First-principles data

[r²SCAN+rVV10] orthorhombic platinum tetrafluoride (100) on hexagonal molybdenum diselenide (0001), lattice match 2: work of interfacial separation = 0.548 J/m², shortest interatomic distance across the interface = 2.78 Å, interface dipole potential = 4.06 eV
[r²SCAN+rVV10 with HSE06 band edges] C54 RuAl2(101) on orthorhombic SrCaSi(001): valence band lineup (film measured from the substrate) = 0.856 eV, conduction band lineup (film measured from the substrate) = 0.609 eV
[DFT-r2SCAN] Ru0.75Fe0.25Al6 (Cmcm), random alloy: E_mix = 1.4 meV/atom, regular-solution interaction parameter = 0.051 eV per shared site, crystal density = 3.90 g/cc, excess volume relative to Vegard's law = 0.1 %
[DFT-HSE06] Ca2PdAuN (P4/mmm): magnitude of the largest N magnetic moment within atomic spheres = 0.25 μB, magnitude of the largest Pd magnetic moment within atomic spheres = 0.21 μB